Simulation summary

r2SCAN run on Ti2PdN (P63/mmc) finished: unit cell volume = 101.4 Å³, number of atoms in the cell = 8
revPBE+D3 run on tetragonal Tl2CdSnSe4 (I-42m, No. 121) finished: unit cell volume (Z = 2) = 434.1 Å³